{"formula": "Hf2TiC2F2", "sg": "R-3m, no. 166", "xc": "r²SCAN+rVV10", "unit cell volume (hexagonal axes, 21 atoms) [Å³]": 254.3}
{"formula": "VNi5Cu2", "sg": "I4/mmm, no. 139", "xc": "SevenNet-0 (machine-learned potential)", "unit cell volume (16 atoms) [Å³]": 179.4, "volume per atom [Å³]": 11.21}
{"formula": "Mg2TiO4", "sg": "P4_122, no. 91", "xc": "GGA-PBEsol", "unit cell volume (28 atoms) [Å³]": 300.2}
{"formula": "3R-CuAlO2", "xc": "BLYP", "unit cell volume (hexagonal axes, Z = 3) [Å³]": 126.4, "volume per atom [Å³]": 10.53}